First-principles data

ZrSnS2Te2 (P3m1), -0.75% uniaxial strain along [11-20] | r2SCAN+D3(BJ) | lowest optical-branch frequency at the BZ center (negative for an imaginary mode): 21.01 cm⁻¹
Cu2GeSSe2 (Cmc21) | DFT-HSE06 | calculated direct band gap: 1.008 eV | median optical excitation energy: 4.148 eV
orthorhombic Sr5Ca2Sn3N2 (Cmmm, #65) | DFT-r2SCAN | unscreened free-carrier plasma energy ħω_p: 1.63 eV | minimum Drude plasma frequency over polarization directions: 0.65 eV | lowest plasmon frequency: 7.32 eV | solar absorptance αs (opaque): 62 % | visible light transmittance of a 10 nm film: 38 % | hyperbolic bandwidth: 0.00 eV
cubic Ga4Sb3As (P-43m, #215), Ga 2p3/2 core level | DFT-HSE06 | core-electron binding energy (CEBE) measured from the VB top: 1113.93 eV
triclinic Ge4SeS3 (P-1, #2), F on the S site, site 2i at 0.3 0.81 0.85 | r2SCAN+rVV10 with HSE06 band edges | (+/-) CTL above the VBM: 0.90 eV | (+/-) CTL below the CBM: 0.73 eV
monoclinic MgTeO4 (P2/c, #13), Li on the Mg site | DFT-HSE06 (remark: further charges may be stable) | (0/-) CTL above the VBM: 0.91 eV | (0/-) CTL below the CBM: 2.71 eV
rhombohedral Hf2Mn3Ir (R-3m, #166), -2% biaxial strain in the (11-20) plane | DFT-PBEsol (remark: not the ground state; doubtful) | magnetization M: 0.2 μ_B/atom
rhombohedral barium zirconate(10-10) (R-3c, #167), 5.1 Å film | DFT-HSE06 | surface ionization energy: 5.3 eV
Cmce Bi2TeO6(010) on P2/c YTaO4(001) | r2SCAN+rVV10 with HSE06 band edges | VBO (film relative to the substrate): 0.36 eV | CBO (film relative to the substrate): -2.31 eV
NiO2 (R-3m), (0001) surface, ending in O over Ni, from the bulk band edges | r2SCAN+U+rVV10 | CBM depth below vacuum: 7.2 eV
tetragonal MgIr4Si6 (I-42m, #121) | DFT-r2SCAN | unscreened free-carrier plasma energy ħω_p: 3.22 eV | minimum Drude plasma frequency over polarization directions: 1.69 eV | lowest plasmon frequency: 21.25 eV | solar absorptance αs (opaque): 59 % | visible light transmittance of a 10 nm film: 44 % | hyperbolic bandwidth: 0.00 eV
BaAuSF (Cmme), Au vacancy | r2SCAN with HSE06 band edges | (0/-) CTL above the VBM: 0.05 eV | (0/-) CTL below the CBM: 2.31 eV
FrYbMnSe3 (Cmcm) | r2SCAN+rVV10 | plasma frequency: 1.12 eV | root mean square (RMS) electron velocity on the Fermi surface: 1.54 ×10⁵ m/s | ρ0λ product: 78.8 ×10⁻¹⁶ Ω m² | min. plasma freq.: 0.18 eV | highest plasma frequency ωp in any direction: 1.41 eV | ρ × λ (best axis): 46.3 ×10⁻¹⁶ Ω m²
orthorhombic AgCrHfS4 (Imma, #74) | r2SCAN shifted to the HSE06 gap | refractive index along the a axis at 589 nm: 3.40 | refractive index nb at 589 nm: 3.43 | refractive index along the c axis at 589 nm: 3.27
triclinic CuIrF6 (P-1, #2) | DFT-r2SCAN | C24: -5.8 GPa | C25: 0.7 GPa | C26: -1.2 GPa | C34: 12.3 GPa | C35: -9.4 GPa | C36: -7.8 GPa
Y2WO6 (P2/c) | r2SCAN+rVV10 | calculated VBM–CBM gap: 3.8 eV
orthorhombic ThCu2As2 (Pnma, #62) | DFT-r2SCAN | shear modulus of elasticity: 51 GPa | tensile modulus: 132 GPa
ZrRuSi/ZnS(110) | DFT-r2SCAN | interface energy per unit area: 0.70 J/m^2
K2UO4 (I4/mmm), interstitial O, in the growth that favours it most | r2SCAN with HSE06 band edges (remark: further charges may be stable) | E_form at the VBM (q = 0): 1.70 eV | E_form at the VBM (q = -1): 5.20 eV | E_form at the VBM (q = -2): 7.64 eV
monoclinic Ca6Sb2AsP (P21/c, #14), C on the As site | r2SCAN+rVV10 with HSE06 band edges | zero-phonon line for electron capture in charge state 0: 0.89 eV | dFC (electron capture, initial charge state 0): 0.34 eV | average phonon energy for electron capture in charge state 0: 25 meV | lower limit of the Huang-Rhys parameter for electron capture at q = 0: 13.6 | classical electron capture barrier for charge state 0: 0.23 eV | PL peak position for radiative electron capture by the 0 charge state: 0.56 eV
TiCu2Al on BAs(110) | r2SCAN with HSE06 band edges (remark: this method failed its lab check) | n-type barrier height: 1.45 eV | p-type barrier height: 0.31 eV
hexagonal V4IrGaC2 (P-6m2, #187) | DFT-r2SCAN | unscreened free-carrier plasma energy ħω_p: 3.36 eV | minimum Drude plasma frequency over polarization directions: 1.92 eV | lowest plasmon frequency: 13.28 eV | −ε′/ε″ (633 nm): 0.00 | solar absorptance αs (opaque): 39 % | visible light transmittance of a 10 nm film: 15 %
LaMg2(100) [Fd-3m] on a SrCuAs(10-10) [P63/mmc] substrate | r2SCAN+rVV10 | closest atomic contact across the interface: 2.58 Å | interfacial dipole shift: 0.12 eV
WSe2/antimonene van der Waals heterostructure | r2SCAN+rVV10 | interlayer binding energy per unit area: 13.74 meV/Å² | d_int: 3.703 Å | dipole-induced potential step at the interface: -0.004 eV